compound & symmetry & method & result \\
\hline
YAlInN$_3$ & P3m1 & r2SCAN & unit-cell volume 71.05 Å³; number of formula units Z 1 \\
ScLaSi$_2$O$_7$ & C2 & PBE & volume of the conventional unit cell 287.4 Å³; number of atoms in the cell 22 \\
InPaO4 & P4/mmm & r2SCAN & volume of the unit cell (Z = 1) 74.46 Å³ \\
Fe$_7$Co$_2$ & P$\bar{3}$m1 & r2SCAN+rVV10 & unit-cell volume 102.2 Å³; number of atoms in the cell 9 \\
Co2Ru5 & Cmc21 & r2SCAN & unit-cell volume 1076 Å³; number of formula units Z 12 \\
Sm$_2$Ti$_2$O$_5$S$_2$ & I4/mmm & r2SCAN0 & volume of the conventional unit cell (22 atoms) 332.0 Å³; volume per atom 15.09 Å³ \\
RuCo$_2$NiSi$_8$ & P4/mmm & PBEsol & volume of the conventional unit cell (12 atoms) 158.1 Å³; volume per atom 13.18 Å³ \\
V$_7$O$_{15}$ & P$\bar{1}$ & r2SCAN+U & cell volume 631.0 Å³; number of atoms in the cell 44; volume per atom 14.34 Å³ \\
Cs$_2$Cu$_2$TiTe$_4$ & C222 & r2SCAN+rVV10 & conventional cell volume 574.4 Å³; number of atoms in the cell 18 \\
Zn$_2$STe & P6$_3$mc & PBEsol & unit-cell volume 187.7 Å³; number of formula units Z 2; volume per atom 23.47 Å³ \\
BaAl4O7 & C2/c & r2SCAN & cell volume (Z = 4) 663.2 Å³; volume per atom 13.82 Å³ \\
NaLiNb2O6 & R3 & MACE-MPA-0 (machine-learned potential) & unit cell volume (hexagonal axes, 30 atoms) 359.7 Å³ \\
Ge$_2$BiInTe$_5$ & Cm & vdW-DF2 & unit cell volume 685.9 Å³; number of formula units Z 2 \\
FeP & I4/mmm & LDA & unit cell volume 47.85 Å³; number of atoms in the cell 4 \\
Mn$_3$Fe$_2$Si$_3$ & P6$_3$/mcm & r2SCAN & unit cell volume (16 atoms) 194.9 Å³; volume per atom 12.18 Å³ \\
Mg$_3$Pd$_2$In & P4/mmm & PBEsol & cell volume (Z = 1) 106.4 Å³; volume per atom 17.73 Å³ \\
InSbSeTe$_2$ & R3m & PET-OMAD-S+D3(BJ) (machine-learned potential) & unit cell volume (hexagonal axes) 408.2 Å³; number of formula units Z 3 \\
PbAl$_2$O$_4$ & Ama2 & r2SCAN & volume of the unit cell 398.2 Å³; number of atoms in the cell 28 \\
TaRu$_5$Al$_4$ & P4/mmm & r2SCAN & cell volume 138.5 Å³; number of formula units Z 1 \\
CoPdNi & P3m1 & MACE-MPA-0 (machine-learned potential) & unit cell volume 38.02 Å³; number of atoms in the cell 3; volume per atom 12.67 Å³ \\
Cu$_3$AlSe$_4$ & I$\bar{4}$2m & r2SCAN & volume of the unit cell 335.4 Å³; number of formula units Z 2 \\
FeAuGa2 & Pmma & PET-OMat-S (machine-learned potential) & volume of the conventional unit cell 123.1 Å³; number of formula units Z 2; volume per atom 15.39 Å³ \\
Li$_3$Ga$_5$N$_6$ & Cm & HSE06 & volume of the conventional unit cell 585.2 Å³; number of formula units Z 4; volume per atom 10.45 Å³ \\
SrPS$_3$ & P2$_1$/c & PBE & cell volume (Z = 4) 495.2 Å³ \\
Hf$_3$ZnO & Cmcm & PBEsol & unit cell volume (20 atoms) 317.6 Å³ \\
YNi$_3$Zn$_2$ & P6/mmm & r2SCAN+rVV10 & volume of the conventional unit cell 85.23 Å³; number of formula units Z 1 \\
LaYTa$_2$O$_8$ & I$\bar{4}$ & PBEsol & cell volume V (24 atoms) 310.7 Å³ \\
MgInGaS$_4$ & P4$_1$22 & r2SCAN & cell volume V 575.1 Å³; number of atoms in the cell 28 \\
Pt$_2$Cu$_2$InSn & I4mm & vdW-DF2 & unit cell volume 231.9 Å³; number of atoms in the cell 12 \\
rock-salt YS & Fm$\bar{3}$m & PBE & unit-cell volume 169.1 Å³; number of formula units Z 4 \\
Sc$_3$Au$_2$In$_2$ & Cmmm & r2SCAN & cell volume (14 atoms) 293.6 Å³; volume per atom 20.97 Å³ \\
BaAu3Si & I4mm & r2SCAN & cell volume (Z = 2) 226.4 Å³ \\